1. Ag in Fm-3m: r²SCAN+rVV10 unit cell volume 68.07 Å³, number of atoms in the cell 4
2. In2PAs in P-4m2: PET-OMAD-S (machine-learned potential) cell volume (4 atoms) 107.1 Å³
3. BiSr2 in I4/mmm, No. 139: CHGNet 0.3.0 (machine-learned potential) unit-cell volume 492.0 Å³, number of atoms in the cell 12, volume per atom 41.00 Å³
4. rock-salt RbCl in Fm-3m: DFT-PBE cell volume V 300.4 Å³, number of atoms in the cell 8, volume per atom 37.54 Å³